Simulation summary

With r2SCAN, we obtain for the (131) surface of TiV2C3 in C2/m a surface energy per unit area of 1.47 J/m^2.
Calculations on Na2Ba3Ca5B6N12 in P2/m with r2SCAN yield a magnetization M of 0.00 Bohr magnetons per atom.